First-principles data

When rhombohedral Pb4GeSe2Te3 (space group R3m) is calculated with PET-OMat-S (machine-learned potential), the unit cell volume (hexagonal axes) is 951.0 Å³ and the number of atoms in the cell is 30.

We ran MACE-MPA-0 (machine-learned potential) on Ag2CoSn (space group Pmm2) and found that its unit cell volume is 136.2 Å³ and its number of formula units Z is 2.

We ran r²SCAN on LaYAl2O6 (space group I-42m) and found that its conventional cell volume (Z = 2) is 210.2 Å³.

When ZnO (space group F-43m) is calculated with revPBE+D3(BJ), the unit cell volume is 96.85 Å³ and the number of atoms in the cell is 8.